Simulation summary

r2SCAN shifted to the HSE06 gap gives CuAuF₄ (P1̄, triclinic) a refractive index at 589 nm (at 16° from a) of 1.81, a refractive index at 589 nm (at 18° from b) of 2.03 and a refractive index at 589 nm (nearly perpendicular to the ab plane) of 2.26.

r2SCAN+U shifted to the HSE06 gap gives Li2MnBr4 (Cmmm) a refractive index at 589 nm (along a) of 1.88, a refractive index at 589 nm (along b) of 1.89 and a refractive index at 589 nm (along c) of 1.90.